DFT results

With HSE06 hybrid DFT, we obtain for a niobium substitutional on titanium in monoclinic TiSi2O6 (C2/c) a transition level ε(0/+) measured from the VBM of 4.22 eV, a donor ionization energy (0/+) of 1.00 eV, an acceptor ionization energy (-/0) of 5.08 eV and a transition level ε(-/0) measured down from the CBM of 0.13 eV.
Calculations on a fluorine vacancy defect in tetragonal Sr2TeF2 (I4/mmm) with r²SCAN with HSE06 band edges yield a transition level ε(0/+) measured from the VBM of 1.50 eV, a donor ionization energy (0/+) of 1.62 eV, an acceptor ionization energy (-/0) of 2.92 eV and a transition level ε(-/0) measured down from the CBM of 0.20 eV.